When InGaAlSb3 [Cm] is calculated with SevenNet-0 (machine-learned potential), the unit-cell volume is 386.5 Å³ and the number of atoms in the cell is 12.
When Ca3LaMg8 [R3m, #160] is calculated with r2SCAN meta-GGA, the volume of the conventional unit cell (hexagonal axes, 36 atoms) is 1020 Å³ and the volume per atom is 28.33 Å³.
When Hf15Ru [Pm-3m, #221] is calculated with DFT (PBEsol), the unit-cell volume (Z = 1) is 331.9 Å³.
When VIrSn [F-43m, #216] is calculated with DFT-LDA, the unit-cell volume (12 atoms) is 212.6 Å³.
We ran r2SCAN meta-GGA on AgMnO3 [R-3, #148] and found that its unit cell volume (hexagonal axes, Z = 6) is 334.5 Å³ and its volume per atom is 11.15 Å³.
When CsAgSiAs2 [Cmme, #67] is calculated with r2SCAN meta-GGA, the cell volume (Z = 4) is 593.2 Å³.
When FeAlO3 [R-3, #148] is calculated with r2SCAN+U, the unit cell volume (hexagonal axes) is 281.4 Å³ and the number of formula units Z is 6.
When Fe2Co3Ni3 [P-1, #2] is calculated with EAM (force field), the cell volume is 89.07 Å³ and the number of formula units Z is 1.
When Zn2SSe [R3m, #160] is calculated with DFT (PBE), the volume of the unit cell (hexagonal axes) is 261.2 Å³ and the number of formula units Z is 3.
We ran r2SCAN+rVV10 on BaHgPb [P63/mmc, #194] and found that its unit cell volume is 206.8 Å³ and its number of atoms in the cell is 6.
When Au [Im-3m, #229] is calculated with DFT (PBEsol) (remark: doubtful), the unit cell volume is 34.72 Å³, the number of atoms in the cell is 2 and the volume per atom is 17.36 Å³.
We ran r2SCAN+rVV10 on Rb2BaGeTe4 [P212121, #19] and found that its unit cell volume is 1253 Å³ and its number of formula units Z is 4.